{"compound": "Ta₃Nb₂Ru₅ intermetallic", "space_group": "P2/m, No. 10", "method": "PET-OMat-S (machine-learned potential)", "cell volume V [Å³]": 160.6, "number of formula units Z": 1, "volume per atom [Å³]": 16.06}
{"compound": "Ta₆Te₃S", "space_group": "Amm2, No. 38", "method": "rVV10", "unit cell volume [Å³]": 448.6, "number of formula units Z": 2}
{"compound": "T2-V₅B₂Si", "method": "PET-OMAD-S (machine-learned potential)", "unit-cell volume [Å³]": 349.3, "number of atoms in the cell": 32}
{"compound": "lanthanum ferrite", "space_group": "P3m1, No. 156", "method": "DFT (LDA)", "remark": "doubtful: it relaxed to a cell whose proportions differ from the given one's by over 8%", "unit cell volume (5 atoms) [Å³]": 63.87}
{"compound": "ThRhSb (thorium rhodium antimonide)", "space_group": "P6₃mc, No. 186", "method": "DFT-r2SCAN", "unit cell volume (Z = 2) [Å³]": 142.6, "volume per atom [Å³]": 23.76}
{"compound": "Cu8Al3", "space_group": "C2/m", "method": "DFT-r2SCAN", "conventional cell volume [Å³]": 266.8, "number of formula units Z": 2}
{"compound": "Lu6TaO12", "space_group": "R-3", "method": "MACE-MPA-0 (machine-learned potential)", "unit cell volume (hexagonal axes) [Å³]": 733.3, "number of atoms in the cell": 57}
{"compound": "monoclinic silver carbonate", "method": "DFT-PBE", "volume of the conventional unit cell [Å³]": 163.7, "number of formula units Z": 2}